Simulation summary

formula & space group & theory & remark & result \\
\hline
Rb$_{2}$PbHfS$_{4}$ & C2/c & r2SCAN+rVV10 & - & conventional cell volume (32 atoms) 848.6 Å³ \\
Ag$_{2}$InAuSn$_{2}$ & P$\bar{4}$m2 & PBEsol & - & conventional cell volume 136.7 Å³; number of formula units Z 1; volume per atom 22.79 Å³ \\
Li$_{2}$MgPb & Fm$\bar{3}$m & PET-OMat-S (machine-learned potential) & - & cell volume (Z = 4) 312.7 Å³ \\
1T-VSe2 & P-3m1 & BEEF-vdW & doubtful: it relaxed to a cell whose proportions differ from the given one's by over 8% & unit cell volume 65.26 Å³; number of formula units Z 1 \\